We ran DFT (r2SCAN) on NbVW2O10 (niobium vanadium tungsten oxide) [C2, monoclinic] and found that its cell volume (Z = 2) is 335.7 Å³.
We ran PET-OMat-S (machine-learned potential) on PdCo2Ge2 [P4/mbm] and found that its cell volume (Z = 2) is 131.1 Å³.
When Cs24Cr7O24(AsO4) [P1, triclinic] is calculated with DFT (r2SCAN), the cell volume is 1417 Å³ and the number of atoms in the cell is 60.
We ran DFT (PBE) on intermetallic K2AgBi [Cmcm, orthorhombic] and found that its cell volume (Z = 4) is 592.3 Å³.
When Y6Ge2TeSe3 [C2] is calculated with hybrid DFT (HSE06), the cell volume is 607.6 Å³ and the number of formula units Z is 2.
We ran MACE-MPA-0 (machine-learned potential) on InGa2N2Sb [Imm2, orthorhombic] and found that its cell volume (12 atoms) is 209.2 Å³ and its volume per atom is 17.43 Å³.
When CsBaPS4 [Pnma, orthorhombic] is calculated with r2SCAN+rVV10, the cell volume is 793.8 Å³ and the number of formula units Z is 4.
When K2Ca2SbBi [P4mm] is calculated with PET-OMAD-S (machine-learned potential), the cell volume (6 atoms) is 232.2 Å³ and the volume per atom is 38.70 Å³.
When ordered Ta0.25Nb0.75N [P-6m2, hexagonal] is calculated with DFT-LDA, the cell volume (8 atoms) is 82.70 Å³.
We ran hybrid DFT (HSE06) on Ca3SbBrCl2 [P4/mmm, tetragonal] and found that its cell volume (Z = 1) is 218.9 Å³.
When Cr6GaP (chromium gallium phosphide) [Pm-3, cubic] is calculated with r2SCAN+rVV10, the cell volume (Z = 1) is 89.56 Å³ and the volume per atom is 11.20 Å³.
When Lu6(BO3)4(CO3)2(C2O4) [C2/c, monoclinic] is calculated with DFT (r2SCAN), the cell volume is 1868 Å³, the number of atoms in the cell is 144 and the volume per atom is 12.97 Å³.
We ran r2SCAN+rVV10 on Nd2Te5 (neodymium telluride) [Cmcm, orthorhombic] and found that its cell volume is 869.4 Å³, its number of formula units Z is 4 and its volume per atom is 31.05 Å³.
When Ni2PdIn3 [Cmmm] is calculated with DFT (r2SCAN), the cell volume is 218.4 Å³ and the number of atoms in the cell is 12.
We ran GFN1-xTB (tight binding) on ordered Zr0.25Ti0.75Se2 [P-4m2, tetragonal] and found that its cell volume is 275.7 Å³ and its number of atoms in the cell is 12.
When Co4Cu3 [I4/mmm] is calculated with MACE-MPA-0 (machine-learned potential), the cell volume is 159.4 Å³ and the number of atoms in the cell is 14.
We ran DFT (r2SCAN) on FeIrP (iron iridium phosphide) [F-43m, cubic] and found that its cell volume (12 atoms) is 160.2 Å³ and its volume per atom is 13.35 Å³.
When Cs2NaIrO6 [Fm-3m] is calculated with DFT (PBEsol), the cell volume is 637.0 Å³ and the number of formula units Z is 4.
We ran DFT (PBEsol) on intermetallic LaPt5 [P6/mmm, hexagonal] and found that its cell volume is 109.5 Å³ and its number of formula units Z is 1.
When Li2SrSnS4 (lithium strontium tin sulfide) [I-42m, tetragonal] is calculated with DFT (PBEsol), the cell volume (16 atoms) is 346.1 Å³.
When CuFeRhS4 (copper iron rhodium sulfide) [P4_122, tetragonal] is calculated with DFT (r2SCAN), the cell volume (Z = 4) is 458.1 Å³.
We ran DFT-LDA on Ge2Sb2S5 [Cm] and found that its cell volume (18 atoms) is 395.2 Å³ and its volume per atom is 21.96 Å³.
When zinc blende cadmium(II) selenide [F-43m, cubic] is calculated with rev-vdW-DF2, the cell volume is 233.1 Å³, the number of formula units Z is 4 and the volume per atom is 29.14 Å³.
We ran DFT (r2SCAN) on Si2As2Te [Cmc21] and found that its cell volume (Z = 4) is 509.6 Å³ and its volume per atom is 25.48 Å³.
When intermetallic Ti6MoAl5 [Cmmm, orthorhombic] is calculated with DFT (r2SCAN), the cell volume is 382.8 Å³ and the number of atoms in the cell is 24.
We ran DFT (r2SCAN) on Eu3SnZnTe5 (europium tin zinc telluride) [R3m, rhombohedral] and found that its cell volume (hexagonal axes, Z = 3) is 972.0 Å³.
When Tl2PdO2 (thallium palladium oxide) [Cmc2_1, orthorhombic] is calculated with DFT (r2SCAN), the cell volume is 399.8 Å³ and the number of formula units Z is 4.
We ran hybrid DFT (HSE06) on Cd2Mg2SSe3 [Cm, monoclinic] and found that its cell volume (16 atoms) is 427.8 Å³.
We ran rev-vdW-DF2 on Ti2VS3Se3 [Cm] and found that its cell volume (Z = 2) is 353.8 Å³.
When intermetallic MgPdZn2 [P4/mmm, tetragonal] is calculated with SevenNet-0 (machine-learned potential), the cell volume (Z = 1) is 61.57 Å³.
We ran r2SCAN+U on Fe2O3 (iron sesquioxide) [C2/m, monoclinic] and found that its cell volume is 221.8 Å³ and its number of formula units Z is 4.
We ran DFT (PBEsol) on ZrNbB4 [Pmmm] and found that its cell volume is 57.37 Å³, its number of formula units Z is 1 and its volume per atom is 9.562 Å³.